DFT results

* Ag2AuBa6Pd in P21/c, no. 14: DFT (r2SCAN) per-atom electron population of the occupied Ba(5p) states 6.0, mean energy of the filled barium 5p states measured from the Fermi level -14.43 eV, per-atom electron population of the occupied Pd(4d) states 9.7, mean energy of the filled palladium 4d states measured from the Fermi level -3.01 eV, per-atom electron population of the occupied Ag(4d) states 9.9, mean energy of the filled silver 4d states measured from the Fermi level -4.78 eV
* H2Ra2Te (101) in I4/mmm, no. 139, 8.5-Å-thick slab: HSEsol calculated Eg 2.46 eV